| formula | space group | method | result |
|---|---|---|---|
| ZrTiTe4 | P-3m1 | r2SCAN+D4 | unit-cell volume 176.5 Å³; number of atoms in the cell 6 |
| orthorhombic BCoMn | Fmmm | DFT-PBE | unit-cell volume 212.2 Å³; number of formula units Z 8 |
| hexagonal ordered Na₀.₅Li₀.₅Se | P6₃/mmc | DFT-PBEsol | unit-cell volume 172.3 Å³; number of atoms in the cell 8 |
| monoclinic AlRh | C2/m | SevenNet-0 (machine-learned potential) | unit-cell volume 302.6 Å³; number of atoms in the cell 20 |